DFT results

crystal, symmetry, method, result
Tm5Si3C, "P63/mcm, No. 193", DFT (r2SCAN), energy above hull (E_hull) 33 meV/atom; density of states at the Fermi energy 0.66 per eV per atom; unenhanced Sommerfeld coefficient γ 13.95 mJ/(mol K²); mass density 8.33 g/cc
Hf2Mo3Cr, R-3m, DFT (r2SCAN), energy above hull (E_hull) 31 meV/atom; cohesive energy 5.61 eV/atom; density of states at the Fermi energy 0.58 per eV per atom; unenhanced Sommerfeld coefficient γ 8.16 mJ/(mol K²); mass density 11.16 g/cc; formation energy per atom including spin-orbit coupling -0.096 eV/atom
V6(P3O10)(P2O7)2, P21/m, r2SCAN+U, energy above hull (E_hull) 31 meV/atom; density of states at the Fermi energy 0.24 per eV per atom; unenhanced Sommerfeld coefficient γ 21.1 mJ/(mol K²); mass density 3.49 g/cc
Sc4Pd3Sn, "R-3m, No. 166", DFT (r2SCAN), energy above hull (E_hull) 38 meV/atom; cohesive energy 4.80 eV/atom; density of states at the Fermi energy 0.65 per eV per atom; unenhanced Sommerfeld coefficient γ 12.32 mJ/(mol K²); mass density 6.75 g/cc; formation energy per atom including spin-orbit coupling -0.835 eV/atom